Calculated properties

WMoSTe2Se (Pmn21) by PET-OMAD-S+D3(BJ) (machine-learned potential) -> unit cell volume 243.1 Å³, number of atoms in the cell 12